formula	space group	functional	result
Ba₂Pd₄Ge₃Sb	P4̄m2, #115	DFT (r2SCAN)	Ba 5p orbital occupancy per atom 6.0; mean energy of the filled barium 5p states measured from the Fermi level -13.36 eV; Pd 4d orbital occupancy per atom 9.3; mean energy of the filled palladium 4d states measured from the Fermi level -3.28 eV; Ge 4s orbital occupancy per atom 1.6; mean energy of the filled germanium 4s states measured from the Fermi level -8.44 eV
CaNiPN	P4/nmm, #129	DFT (r2SCAN)	Ni 3d orbital occupancy per atom 8.9; mean energy of the filled nickel 3d states measured from the Fermi level -2.86 eV; P 3p orbital occupancy per atom 3.3; mean energy of the filled phosphorus 3p states measured from the Fermi level -5.49 eV; N 2p orbital occupancy per atom 4.5; mean energy of the filled nitrogen 2p states measured from the Fermi level -3.91 eV
KLu₃F₁₀	P6₃mc, #186	DFT (r2SCAN)	K 3p orbital occupancy per atom 6.0; mean energy of the filled potassium 3p states measured from the valence band edge -9.83 eV; Lu 5d orbital occupancy per atom 1.0; mean energy of the filled lutetium 5d states measured from the valence band edge -2.91 eV; Lu 4f orbital occupancy per atom 14; mean energy of the filled lutetium 4f states measured from the valence band edge -0.37 eV
YRh₅Sb₂	Immm, #71	DFT (r2SCAN)	Y 4d orbital occupancy per atom 1.9; mean energy of the filled yttrium 4d states measured from the Fermi level -2.29 eV; Rh 4d orbital occupancy per atom 8.4; mean energy of the filled rhodium 4d states measured from the Fermi level -2.42 eV; Sb 5s orbital occupancy per atom 1.5; mean energy of the filled antimony 5s states measured from the Fermi level -10.62 eV
HfAu6In	C2/m	DFT (r2SCAN)	Hf 5d orbital occupancy per atom 3.1; mean energy of the filled hafnium 5d states measured from the Fermi level -3.52 eV; Au 5d orbital occupancy per atom 9.6; mean energy of the filled gold 5d states measured from the Fermi level -5.06 eV; In 5s orbital occupancy per atom 1.4; mean energy of the filled indium 5s states measured from the Fermi level -6.20 eV
C13H14BClN4O4	P-1	r²SCAN+rVV10	C 2p orbital occupancy per atom 2.6; mean energy of the filled carbon 2p states measured from the valence band edge -5.16 eV; H 1s orbital occupancy per atom 0.6; mean energy of the filled hydrogen 1s states measured from the valence band edge -5.99 eV; B 2p orbital occupancy per atom 1.3; mean energy of the filled boron 2p states measured from the valence band edge -4.83 eV
Sr₂Ag₅Ga₂	P4/mmm, #123	DFT (r2SCAN)	Ag 4d orbital occupancy per atom 9.8; mean energy of the filled silver 4d states measured from the Fermi level -5.13 eV; Ga 4s orbital occupancy per atom 1.4; mean energy of the filled gallium 4s states measured from the Fermi level -6.57 eV; Ga 4p orbital occupancy per atom 2.9; mean energy of the filled gallium 4p states measured from the Fermi level -2.48 eV
LaNbRh2Sb2	Pmn21	DFT (r2SCAN)	Rh 4d orbital occupancy per atom 8.3; mean energy of the filled rhodium 4d states measured from the valence band edge -2.78 eV; Sb 5s orbital occupancy per atom 1.5; mean energy of the filled antimony 5s states measured from the valence band edge -9.79 eV; Sb 5p orbital occupancy per atom 3.5; mean energy of the filled antimony 5p states measured from the valence band edge -3.13 eV